First-principles data

Ca₅P₃ [P6₃/mcm, #193]
functional: r2SCAN meta-GGA
field gradient Vzz (P): 1.78 ×10²¹ V/m²
field gradient's asymmetry (P): 0.93

amorphous Zr63Ta31P6
functional: r2SCAN meta-GGA
remark: a learned potential made the glass
density: 9.075 g/cm³
mean coordination: 12.303
mean bond length: 3.107 Å
formation energy: -0.021 eV/atom

In₂Sb [P3̄m1, #164]
functional: r2SCAN+rVV10
nearest neighbours (In–Sb): 3.00 Å

Co₂₁Ge₂B₆ [Fm3̄m, #225]
functional: PBEsol+DMFT at 600 K with a fixed double counting
magnetic ions' share of the states at the poorer edge of the gap by DMFT, taken as 0 if there is no gap or a wide band sets it: 0.00 %
mean lasting moment of the Co atoms by DMFT: 0.40 μB

AgCa₃O₄ [Pm3̄m, #221]
functional: r2SCAN meta-GGA
formation energy: -2.47 eV per atom

CaMn₂P₄O₁₄ [P1, #1]
functional: HSE06 hybrid DFT
sizes of the largest moments within atomic spheres (Mn): 3.34 μB

Sm2FeGe4 [Amm2]
functional: PBEsol+DMFT at 600 K with a fixed double counting
remark: 4f levels left out
magnetic ions' share of the states at the poorer edge of the gap by DMFT, taken as 0 if there is no gap or a wide band sets it: 0.00 %

C₁₂H₁₉NO₇ [P2₁, #4]
functional: r2SCAN+rVV10
electrons per atom (filled shells, N 2p): 3.8
band centre from the valence band top (filled shells, N 2p): -5.45 eV

CdCs₃Br₅ [I4/mcm, #140], valence-band holes
functional: HSE06 with spin–orbit coupling
remark: The holes are so heavy that they may hop rather than move in bands, which the calculation assumes
Seebeck coefficient at 900 K (doping 1e+18 per cm³): 779 μV/K
Seebeck coefficient at 900 K (doping 1e+19 per cm³): 580 μV/K
Seebeck coefficient at 900 K (doping 1e+20 per cm³): 381 μV/K
Seebeck coefficient at 900 K (doping 1e+21 per cm³): 176 μV/K

CuPd₃Sr₂Sb₄ [P4̄m2, #115]
functional: r2SCAN meta-GGA
plasma frequency: 4.19 eV
rms Fermi velocity: 6.41 ×10⁵ m/s
resistivity times mean free path: 18.8 ×10⁻¹⁶ Ω m²
lowest plasma frequency: 3.44 eV
highest plasma frequency: 4.52 eV
resistivity times mean free path along best axis: 16.2 ×10⁻¹⁶ Ω m²

CuPt₂Mn [P4/mmm, #123]
functional: r2SCAN meta-GGA
wavelength (dip in reflectance): 580 nm
reflectance (dip in reflectance): 56 %

C₆H₁₄MgN₈O₁₄ [P1̄, #2]
functional: r2SCAN+rVV10
electrons per atom (filled shells, H 1s): 0.4
band centre from the valence band top (filled shells, H 1s): -6.25 eV

Sr2Ti3O8 [C2/m], N on O's site, site 4i at 0.09 0 0.4
functional: r2SCAN with HSE06 band edges
emission width at 300 K (electron capture at charge 0): 0.74 eV

Np₂PaTl₂Se₆ [C2/m, #12]
functional: r2SCAN+rVV10
volume: 32.3 Å³ per atom

MgAg14Sn [P4/mmm]
functional: r2SCAN meta-GGA
reflectance (450 nm): 75 %
reflectance (550 nm): 82 %
reflectance (633 nm): 87 %
reflectance (650 nm): 88 %

Cu(IO₃)₂·2H₂O [P2₁/c, #14], calculated at 300 K
functional: r2SCAN+rVV10
frequency below which heat is carried (50%): 45 cm-1
frequency below which heat is carried (90%): 121 cm-1

Au5CuSn6 [P-31m], (11-20) surface, 3.7 Å film
functional: optPBE-vdW
remark: doubtful: it includes the strain energy of another functional's geometry
surface energy: 0.55 J/m²

Al₂Y₅As [I4/mcm, #140]
functional: r2SCAN meta-GGA
interband ε2 (3 eV): 9.8
interband ε2 (5 eV): 7.8

Ga₄CuNiSc₂ [Amm2, #38]
functional: r2SCAN meta-GGA
quadrupole coupling size (Cu): 13.6 MHz
highest NQR line (Cu): 6.81 MHz

In2Al3P4As [Imm2]
functional: r2SCAN meta-GGA
hole mass (harmonic mean over directions): 0.404 m_e

PdNiSrAs₂ [I4/mmm, #139]
functional: r2SCAN meta-GGA
field gradient Vzz (Sr): -0.12 ×10²¹ V/m²
field gradient's asymmetry (Sr): 0.00
quadrupole coupling size (Sr): 0.901 MHz
highest NQR line (Sr): 0.150 MHz
field gradient Vzz (Ni): -1.56 ×10²¹ V/m²
field gradient's asymmetry (Ni): 0.00

MnMo₄SiB₂ [I4/mcm, #140]
functional: r2SCAN meta-GGA
formation energy: -0.46 eV per atom

Nd3AgSiS7 [P63]
functional: HSE06 hybrid DFT
remark: 4f levels left out
calculated least direct gap: 2.78 eV
calculated band gap with spin-orbit coupling: 2.58 eV

rhombohedral HgIn (112̄0) on top of cubic TiN (100)
functional: r2SCAN+rVV10
work of separation: 0.981 J/m²
shortest distance across: 3.04 Å
contact potential: 1.24 eV